DFT results

DFT (PBEsol) predicts that tetragonal LaPbPd₂ (space group P4/mmm) (remark: doubtful: the cell and its end members may not have kept one structure) has an energy of mixing from LaPb3 and LaPd3 in the Pm-3m structure of 140.1 meV/atom.